Calculated properties

| Compound | Space group | Functional | Remark | Result |
|---|---|---|---|---|
| cotunnite-type MnF2 | Pnma | r2SCAN+rVV10 | not the ground state | volume of the unit cell 126.4 Å³; number of formula units Z 4 |
| Ti2Y2O7 | P2_1 | PBE0 | - | unit cell volume (44 atoms) 510.8 Å³ |
| MgCN2 | R-3m | MACE-MPA-0 (machine-learned potential) | - | volume of the conventional unit cell (hexagonal axes) 138.2 Å³; number of formula units Z 3 |
| AlGa2BSb4 | P3m1 | OFR2 | - | unit cell volume 207.2 Å³; number of atoms in the cell 8 |